DFT results

LDA gives the (100) surface of MoWNb [Fmm2] (6.4 Å thick layer) an electron work function of 3.58 eV.